Calculated properties

CaNi6Zn6 (Immm); DFT (r2SCAN); states at the Fermi level 0.51 per eV per atom
LaRhZn2 (Cmcm); DFT (r2SCAN); states at the Fermi level 0.47 per eV per atom
Ba9Mg4H (I4/m); DFT (r2SCAN); states at the Fermi level 0.83 per eV per atom
Ba5CaMg6 (Immm); DFT (r2SCAN); states at the Fermi level 0.85 per eV per atom
Ge4RuZn (I4/mcm); DFT (r2SCAN); states at the Fermi level 0.11 per eV per atom
Sr3Ca5Mn8O23 (Pm); r2SCAN+U; states at the Fermi level 0.058 per eV per atom
MnAu5 (P-62m); DFT (r2SCAN); states at the Fermi level 0.31 per eV per atom
AgCa2Pd3Sn4 (P-4m2); DFT (r2SCAN); states at the Fermi level 0.42 per eV per atom